Computed values

In0.65Sc0.35TaO4 (#13), disordered solid solution by r2SCAN meta-GGA => alloy formation energy relative to the end members 2.2 meV per atom, ΔH_mix/[x(1 − x)] 0.058 eV per shared site, theoretical density 7.77 g cm⁻³, relative volume deviation from Vegard's law 0.0 %
ZrTe1.5S1.5 (#11), disordered solid solution by r²SCAN+rVV10 => alloy formation energy relative to the end members 60.4 meV per atom, ΔH_mix/[x(1 − x)] 0.322 eV per shared site, theoretical density 5.24 g cm⁻³, relative volume deviation from Vegard's law 4.9 %
Cu0.492Pt0.508 (#225), disordered solid solution by r2SCAN meta-GGA => alloy formation energy relative to the end members -122.9 meV per atom, ΔH_mix/[x(1 − x)] -0.492 eV per shared site, theoretical density 15.91 g cm⁻³, relative volume deviation from Vegard's law 2.3 %
Sn0.636Si0.364Se2 (#164), disordered solid solution by r²SCAN+rVV10 => alloy formation energy relative to the end members 28.1 meV per atom, ΔH_mix/[x(1 − x)] 0.364 eV per shared site, theoretical density 5.45 g cm⁻³, relative volume deviation from Vegard's law 0.7 %
NiAl0.733Sc0.267 (Pm-3m), random alloy by r2SCAN meta-GGA => alloy formation energy relative to the end members 19.4 meV per atom, ΔH_mix/[x(1 − x)] 0.198 eV per shared site, theoretical density 5.89 g cm⁻³, relative volume deviation from Vegard's law 0.5 %
GaP0.969N0.031 (#216), disordered solid solution by r2SCAN meta-GGA => alloy formation energy relative to the end members 18.9 meV per atom, ΔH_mix/[x(1 − x)] 1.268 eV per shared site, theoretical density 4.18 g cm⁻³, relative volume deviation from Vegard's law -0.1 %
Fe2Mn0.25V0.75Al (Fm-3m), random alloy by r2SCAN meta-GGA (remark: HSE06's gap comes out narrower than the semilocal one, so one of them is wrong) => alloy formation energy relative to the end members 27.4 meV per atom, ΔH_mix/[x(1 − x)] 0.586 eV per shared site, theoretical density 7.02 g cm⁻³, relative volume deviation from Vegard's law -4.2 %
Al0.5Rh1.5O3 (#167), disordered solid solution by r2SCAN meta-GGA => alloy formation energy relative to the end members 37.5 meV per atom, ΔH_mix/[x(1 − x)] 0.500 eV per shared site, theoretical density 7.10 g cm⁻³, relative volume deviation from Vegard's law 0.6 %
Fe0.233Ni0.767B (#63), disordered solid solution by r2SCAN meta-GGA => alloy formation energy relative to the end members 3.9 meV per atom, ΔH_mix/[x(1 − x)] 0.043 eV per shared site, net magnetic spin moment μ_spin 0.17 Bohr magnetons per atom, theoretical density 7.22 g cm⁻³, relative volume deviation from Vegard's law -0.3 %
Fe0.5Ga1.5O3 (#167), disordered solid solution by r²SCAN+U => alloy formation energy relative to the end members 15.0 meV per atom, ΔH_mix/[x(1 − x)] 0.200 eV per shared site, theoretical density 6.12 g cm⁻³, relative volume deviation from Vegard's law 0.3 %
La2Sn0.7Zr1.3O7 (#227), disordered solid solution by r2SCAN meta-GGA => alloy formation energy relative to the end members 1.5 meV per atom, ΔH_mix/[x(1 − x)] 0.037 eV per shared site, theoretical density 6.26 g cm⁻³, relative volume deviation from Vegard's law 0.1 %
W0.744Hf0.256S2 (#160), disordered solid solution by r²SCAN+rVV10 (remark: The semilocal gap was 0.11 eV narrower at other k-points than at the end members' valleys, so the gap is too wide by about that) => alloy formation energy relative to the end members 65.3 meV per atom, ΔH_mix/[x(1 − x)] 1.027 eV per shared site, theoretical density 7.22 g cm⁻³, relative volume deviation from Vegard's law -1.1 %
Sr2Mo0.75Ru0.25O4 (I4/mmm), random alloy by r²SCAN+U (remark: One of its two starts of the spins gave no result, and may have been far lower, so its energies are only upper limits) => alloy formation energy relative to the end members -10.7 meV per atom, ΔH_mix/[x(1 − x)] -0.401 eV per shared site, theoretical density 5.64 g cm⁻³, relative volume deviation from Vegard's law 0.0 %
SnTe0.233Sb0.767 (Fm-3m), random alloy by r²SCAN+rVV10 (remark: The cell didn't keep the structure that is given, since the atoms of one kind of site moved 0.16 Å together and it was strained by 5%, so its values are those of a distorted form) => alloy formation energy relative to the end members 14.6 meV per atom, ΔH_mix/[x(1 − x)] 0.163 eV per shared site, theoretical density 6.73 g cm⁻³, relative volume deviation from Vegard's law 2.7 %
Ni0.5Mg0.5MoO4 (#13), disordered solid solution by r²SCAN+U => alloy formation energy relative to the end members 0.9 meV per atom, ΔH_mix/[x(1 − x)] 0.021 eV per shared site, net magnetic spin moment μ_spin 0.00 Bohr magnetons per atom, theoretical density 5.19 g cm⁻³, relative volume deviation from Vegard's law -0.1 %
MgSi0.75Ge0.25N2 (#33), disordered solid solution by r2SCAN meta-GGA => alloy formation energy relative to the end members 5.4 meV per atom, ΔH_mix/[x(1 − x)] 0.115 eV per shared site, theoretical density 3.49 g cm⁻³, relative volume deviation from Vegard's law 0.0 %